First-principles data

crystal; space group; method; result
Hf2NbN2; R-3m; DFT-PBEsol; "unit cell volume (hexagonal axes) 198.5 Å³; number of atoms in the cell 15"
Hf₃Zr₃PtCu; R3, no. 146; HSE12s+SOC; unit cell volume (hexagonal axes, Z = 3) 479.9 Å³
AlVGe; P4/nmm, no. 129; DFT-HSE06; "cell volume V 91.65 Å³; number of atoms in the cell 6"
MgMoO4; Cmcm; DFT-r2SCAN; unit-cell volume (24 atoms) 313.9 Å³
Tl₃PrSm₂Se₆; C2/m, no. 12; r2SCAN+rVV10; cell volume (24 atoms) 720.0 Å³
Rb2PuCl6; P-3m1; DFT-PBEsol; "cell volume (9 atoms) 266.6 Å³; volume per atom 29.62 Å³"
HfClI₃; P6₃mc, no. 186; rev-vdW-DF2; "unit-cell volume 434.5 Å³; number of formula units Z 2"
rock-salt BaTe; Fm-3m; DFT-PBEsol; "volume of the conventional unit cell 335.6 Å³; number of atoms in the cell 8; volume per atom 41.95 Å³"
SrCu2O4; I41/a; MACE-MPA-0 (machine-learned potential); "volume of the unit cell 352.1 Å³; number of atoms in the cell 28; volume per atom 12.58 Å³"
Li2ScO2F; P-3m1; DFT-PBEsol; "unit-cell volume 57.38 Å³; number of atoms in the cell 6"
La₂CN₂O₂; P3̄m1, no. 164; DFT-PBEsol; volume of the unit cell (Z = 1) 113.3 Å³
AlPd₂; I4/mmm, no. 139; MS-PBEl; "cell volume V 85.88 Å³; number of formula units Z 2; volume per atom 14.31 Å³"
Ir; P6₃/mmc, no. 194; DFT-PBEsol; "volume of the conventional unit cell (4 atoms) 56.22 Å³; volume per atom 14.06 Å³"
BaSb₂; Cmmm, no. 65; DFT-PBE; "volume of the unit cell 222.5 Å³; number of atoms in the cell 6"
Ca₂Pt₄Al₃; Cmce, no. 64; DFT-r2SCAN; "unit cell volume 640.8 Å³; number of formula units Z 4"
Cd₅ZnS₂Te₄; P3m1, no. 156; SOGGA; unit-cell volume (12 atoms) 353.7 Å³
NbFeSb; F-43m; r2SCAN+D4; unit cell volume (12 atoms) 206.5 Å³
ZrTi₃N₄; R3̄m, no. 166; DFT-PBE; "unit-cell volume (hexagonal axes) 245.6 Å³; number of formula units Z 3"
Rb(ClO₄)Ne; P6₃mc, no. 186; DFT-r2SCAN; "cell volume (Z = 2) 248.8 Å³; volume per atom 17.77 Å³"
TlAuS2; P21/c; DFT-r2SCAN; volume of the unit cell (16 atoms) 411.7 Å³
Mg₂CdZnTe₄; R3m, no. 160; DFT-PBEsol; "cell volume V (hexagonal axes) 771.6 Å³; number of atoms in the cell 24; volume per atom 32.15 Å³"
RbCaSb; P4/nmm, no. 129; DFT-r2SCAN; "volume of the unit cell 246.8 Å³; number of atoms in the cell 6; volume per atom 41.13 Å³"
Ag4Cr5S10; C2/m; r2SCAN+rVV10; volume of the unit cell (38 atoms) 655.1 Å³
MgIr2ZnGa2; P-3m1; DFT-HSE06; "volume of the unit cell 86.78 Å³; number of atoms in the cell 6"